intermetallic Ni5Pt3 [P4/mmm, No. 123] by DFT (PBEsol) → electronic mean free path λ at T = 300 K weighted by contribution to the current 29 nm, spin polarisation of the current towards the majority spin 73 %
intermetallic CoPd7 [I4/mmm, No. 139] by DFT (PBEsol) → electronic mean free path λ at T = 300 K weighted by contribution to the current 31 nm, spin polarisation of the current towards the majority spin 71 %